Formula	Symmetry	Functional	Unit cell volume [Å³]	Number of formula units Z
InSbSn	#186	PET-OMAD-S (machine-learned potential)	173.7	2